{"formula": "Zr8Mo4O15(O2)(PO4)8", "sg": "P1", "xc": "r²SCAN+U", "conventional cell volume (Z = 1) [Å³]": 1130}
{"formula": "CdI2-type HfSe2", "xc": "HSE06+D3", "conventional cell volume (Z = 1) [Å³]": 76.53}
{"formula": "YMnGa", "sg": "P4/nmm", "xc": "r2SCAN", "conventional cell volume (Z = 2) [Å³]": 124.7}
{"formula": "CuZnO2", "sg": "P3m1", "xc": "MACE-MPA-0 (machine-learned potential)", "conventional cell volume [Å³]": 96.43, "number of atoms in the cell": 8, "volume per atom [Å³]": 12.05}
{"formula": "Cu5Cr2TiO8", "sg": "C2/m", "xc": "r²SCAN+U", "conventional cell volume [Å³]": 363.2, "number of formula units Z": 2, "volume per atom [Å³]": 11.35}
{"formula": "La2NiLiGe4", "sg": "Amm2", "xc": "PBEsol", "conventional cell volume (Z = 2) [Å³]": 309.4}
{"formula": "HgSb2S4", "sg": "C2/m", "xc": "PET-OMat-S+D3(BJ) (machine-learned potential)", "conventional cell volume [Å³]": 679.0, "number of atoms in the cell": 28}
{"formula": "CaS2", "sg": "Immm", "xc": "MACE-MPA-0 (machine-learned potential)", "conventional cell volume (Z = 2) [Å³]": 142.4}
{"formula": "SrCu2", "sg": "P6/mmm", "xc": "r²SCAN+rVV10", "conventional cell volume [Å³]": 64.89, "number of atoms in the cell": 3, "volume per atom [Å³]": 21.63}
{"formula": "Rb2K2AuBr2Cl", "sg": "P2/m", "xc": "HSE06", "conventional cell volume [Å³]": 314.0, "number of atoms in the cell": 8}
{"formula": "TiW2Re", "sg": "Immm", "xc": "PBEsol", "conventional cell volume [Å³]": 121.9, "number of formula units Z": 2}
{"formula": "(SCl2)(POCl3)", "sg": "P-1", "xc": "r²SCAN+D4", "conventional cell volume [Å³]": 411.8, "number of atoms in the cell": 16}
{"formula": "θ-Al2Cu", "xc": "PET-OMAD-S (machine-learned potential)", "conventional cell volume [Å³]": 173.5, "number of formula units Z": 4}
{"formula": "HgPtO2", "sg": "C2/m", "xc": "r²SCAN+D4", "conventional cell volume (8 atoms) [Å³]": 118.2, "volume per atom [Å³]": 14.78}
{"formula": "TaW", "sg": "R-3m", "xc": "MS2", "conventional cell volume (hexagonal axes) [Å³]": 101.7, "number of formula units Z": 3}
{"formula": "MoNi2Al", "sg": "P4/mmm", "xc": "MACE-MPA-0 (machine-learned potential)", "conventional cell volume [Å³]": 50.06, "number of formula units Z": 1}
{"formula": "La3Te2S", "sg": "P-3m1", "xc": "r2SCAN", "conventional cell volume [Å³]": 186.9, "number of formula units Z": 1}
{"formula": "TiPd2Cu", "sg": "P4/mmm", "xc": "LDA", "conventional cell volume (4 atoms) [Å³]": 53.84}
{"formula": "Ir3Ge7-type Mo3Sb7", "xc": "r2SCAN", "conventional cell volume (40 atoms) [Å³]": 890.2, "volume per atom [Å³]": 22.26}
{"formula": "Cu3AsS4", "sg": "Pmn21", "xc": "PBEsol+D3(BJ)", "conventional cell volume [Å³]": 278.6, "number of atoms in the cell": 16}
{"formula": "Hf4WC5", "sg": "R-3m", "xc": "PBEsol", "conventional cell volume (hexagonal axes, 30 atoms) [Å³]": 352.2}
{"formula": "Ti", "sg": "Im-3m", "xc": "PBE", "conventional cell volume [Å³]": 34.52, "number of atoms in the cell": 2}
{"formula": "CdSbSe2I", "sg": "C2/m", "xc": "PBEsol", "conventional cell volume [Å³]": 557.9, "number of formula units Z": 4, "volume per atom [Å³]": 27.89}
{"formula": "SrCaPb2TeS3", "sg": "Pm", "xc": "PET-OMat-S (machine-learned potential)", "conventional cell volume [Å³]": 233.0, "number of formula units Z": 1}